Simulation summary

At the r2SCAN level, TiTaB metallic glass (atomic ratio Ti:Ta:B = 49:20:31) (remark: a learned potential made the glass) shows a vibrational contribution to the entropy at room temperature of 2.95 k_B per atom and a zero-point vibrational energy (ZPVE) of 54.5 meV atom⁻¹. According to r²SCAN+rVV10, a-Ta–Ti–O (15.4 at.% Ta, 15.4 at.% Ti and 69.2 at.% O) (remark: a learned potential made the glass) has a vibrational contribution to the entropy at room temperature of 2.25 k_B per atom and a zero-point vibrational energy (ZPVE) of 73.4 meV atom⁻¹.